First-principles data

Q: What does r²SCAN give for MgCu4P2 [P42/mnm]?
A: The net magnetic moment is 0.00 μB/formula unit.

Q: What does PBEsol give for Ni4Au3 [I4/mmm] (remark: other calculations of this phase find no net moment)?
A: The net magnetic moment is 2.01 μB/formula unit.

Task: estimate the r²SCAN result for CaO2 [P42/mnm].
Answer: magnetic moment per formula unit 0.00 μB

Q: What does r²SCAN give for Lu2CO [P4/mmm]?
A: The magnetic moment is 0.00 μB per formula unit.

Task: estimate the r²SCAN result for La4Ru15SbAs45Te3 [R3].
Answer: net moment per formula unit 0.00 μB

Task: estimate the r²SCAN result for Cr2MnPd9 [P4/mmm].
Answer: magnetic moment per formula unit 0.00 μB

Task: estimate the r²SCAN result for NaLi6TaO6 [R-3m].
Answer: net moment 0.00 μB/formula unit

Q: What does MS-B86bl give for CoNi2Zn [P4/mmm] (remark: doubtful: it relaxed to a cell whose proportions differ from the given one's by over 8%; other calculations of this phase find no net moment)?
A: The total magnetic moment is 2.78 μB/formula unit.

Task: estimate the r2SCAN+U result for LiMnFeO4 [Imma].
Answer: total magnetic moment 2.00 μB per formula unit

Task: estimate the r2SCAN+rVV10 result for SrCuSbOSe2 [P21/m].
Answer: net moment 0.00 μB/formula unit

Task: estimate the rMS-RPBEl result for CoRuAgCu [Pmm2] (remark: another spin order may be lower).
Answer: net magnetic moment 2.51 μB/formula unit

Task: estimate the r²SCAN result for Sr3NiCu2 [Cmcm].
Answer: total spin moment per formula unit 0.00 μB

Task: estimate the r2SCAN+U result for K2HgPu3O12 [P-1].
Answer: net moment per formula unit 2.00 μB

Q: What does BEEF-vdW give for MnAu7 [I4/mmm]?
A: The total magnetic moment is 0.00 μB per formula unit.

Q: What does PBEsol give for W2B [I4/mcm]?
A: The total magnetic moment is 0.00 μB per formula unit.

Task: estimate the r²SCAN result for InBi [P4/nmm].
Answer: net moment per formula unit 0.00 μB